Task: estimate the DFT-LDA result for CaCuAl (P4/nmm).
Answer: unit cell volume (6 atoms) 116.7 Å³

Task: estimate the r2SCAN meta-GGA result for Na2ZrMo3O12 (C2/c).
Answer: cell volume (Z = 4) 898.6 Å³

Q: What does PET-OMat-S (machine-learned potential) give for YScGaN3 (Imm2)?
A: The volume of the conventional unit cell is 146.2 Å³ and the number of formula units Z is 2.

Task: estimate the r2SCAN+rVV10 result for calcium hydride (Fm-3m).
Answer: cell volume 157.3 Å³ and number of formula units Z 4